First-principles data

Task: estimate the r2SCAN+rVV10 result for LaTeCl (P4/nmm).
Answer: crystal density 5.89 g cm⁻³, formation energy ΔE$_{cp}$ relative to the most competing phases -24 meV atom⁻¹ and cohesive energy 5.05 eV/atom

Task: estimate the r²SCAN result for Cs$_{9}$Mo$_{6}$Re$_{5}$O$_{40}$ (P1).
Answer: crystal density 4.44 g cm⁻³, formation energy ΔE$_{cp}$ relative to the most competing phases 25 meV atom⁻¹ and cohesive energy 5.30 eV/atom

Task: estimate the r²SCAN result for Sr2In (I4/mmm).
Answer: crystal density 3.92 g cm⁻³ and density of states at the Fermi level 0.728 per eV per atom

Task: estimate the r²SCAN result for Sc$_{2}$Zr$_{3}$Sn$_{3}$ (P6$_{3}$/mcm).
Answer: crystal density 6.60 g cm⁻³, cohesive energy 5.02 eV/atom and density of states at the Fermi level 0.44 per eV per atom

Q: What does GGA-PBEsol give for tetragonal NdPd2Ag5 (I4/mmm)?
A: The crystal density is 10.62 g cm⁻³ and the density of states at the Fermi level is 0.20 per eV per atom.

Task: estimate the r²SCAN result for BaCaSn (P4/nmm).
Answer: crystal density 4.20 g cm⁻³ and cohesive energy 3.28 eV/atom

Q: What does GGA-PBEsol give for HfTaN$_{2}$ (P$\bar{6}$m2)?
A: The crystal density is 14.79 g cm⁻³, the ⟨d$_{NN}$⟩ is 2.207 angstrom, the a is 3.017 angstrom, the c-axis length is 5.520 angstrom and the average distance from the Ta site to its 6 nearest neighbors is 2.191 angstrom.

Task: estimate the r²SCAN result for LiPt$_{6}$Be (R$\bar{3}$).
Answer: crystal density 17.11 g cm⁻³, formation energy ΔE$_{cp}$ relative to the most competing phases 229 meV atom⁻¹, cohesive energy 5.16 eV/atom and density of states at the Fermi level 0.96 per eV per atom